DFT results

Crystal, Symmetry, System, Method, Result, measured
CuInGeSe4, "I-4, no. 82", -, r2SCAN+rVV10, principal EFG component V_zz at the Se site -27.8 ×10²¹ V/m²; η of the EFG at Se 0.88, -
Li4P2S6, "P-3m1, no. 164", -, DFT-r2SCAN, vibrational frequency with the highest IR intensity 566 cm⁻¹; intensity of the strongest infrared line 1614 km/mol; sum of infrared (IR) band intensities 5594 km/mol; maximum polar-mode LO frequency ω_LO 609 cm⁻¹, -
CoAu2AlO4, "P-3m1, no. 164", carriers: holes, "a thermal average over PBEsol's bands (fitted to HSE06's, with spin-orbit coupling)", hole conductivity effective mass (HSE06 bands) 0.488 m_0, -
SrCuSb, I41md, -, r2SCAN+rVV10, mean Sr Bader volume 20.0 Å^3; mean Cu Bader volume 21.0 Å^3; mean Sb Bader volume 36.6 Å^3, -
BaMnGa2Ge, "P4/mmm, no. 123", -, DFT-r2SCAN, mean atomic spin moment of manganese including its induced spin density 1.94 Bohr magnetons, -
Ga7PAs6, "I-4m2, no. 119", -, MACE-MPA-0 (machine-learned potential), lowest ω_opt(Γ) (< 0 if imaginary) 47.10 cm⁻¹, -
Mn4AlGeC2, "P-6m2, no. 187", -, DFT-r2SCAN, V/N 11.2 Å³ per atom, -
Ba2CuMgSb2F14, "P-1, no. 2", -, r2SCAN+U, mean Bader effective charge Q_B of Ba 1.76 e; mean Bader effective charge Q_B of Cu 1.42 e; mean Bader effective charge Q_B of Mg 1.80 e; mean Bader effective charge Q_B of Sb 2.25 e; mean Bader effective charge Q_B of F -0.80 e, -
Hf2TiTe6, "C2/m, no. 12", "free-standing 2D crystal, layer count 1", rVV10, energy of cleavage 0.38 J/m², -
Li4BeO3, "Cc, no. 9", -, r2SCAN shifted to the HSE06 gap, optical absorption edge at 1 μm⁻¹ (direct transitions only) 6.44 eV; calculated offset of the absorption onset above the band gap 0.10 eV; optical absorption edge at 10 μm⁻¹ (direct transitions only) 7.14 eV; direct absorption coefficient at 589 nm 0.00 per μm; η_max of an ideal 0.5 μm thick solar cell (direct transitions only) 0.0 %, -
MnGa2, "P4/mmm, no. 123", -, DFT-r2SCAN, V/N 16.1 Å³ per atom, -
Ra2MnPaO6, "I4/mmm, no. 139", -, r2SCAN+U, conduction-band density-of-states effective mass 4.0 m_0; N_C (300 K) 2e+20 per cm³; separation between the lowest conduction band and the next one of the same spin 1.07 eV; hole effective mass 1.2 m_0; hole DOS effective mass 3.2 m_0; effective density of states in the valence band at 300 K 1.4e+20 per cm³, -
TlHg2UBr6, "Fm-3m, no. 225", -, r2SCAN+U, V/N 42.0 Å³ per atom, -
BaCaPCl, "R3m, no. 160", -, DFT-PBEsol, Θ_D (elastic) 235.6 K, -
L12 Pt3In (111) surface, "Pm-3m, no. 221", 9.2 Å thick, DFT-HSE06, calculated band-gap energy 0.00 eV, "bulk Pt3In (Cu3Au type, Pm-3m): band gap = 0 eV (a metal, no gap)"
SrZnSn, "P-6m2, no. 187", -, DFT-r2SCAN, ΔE_f -0.58 eV/atom, -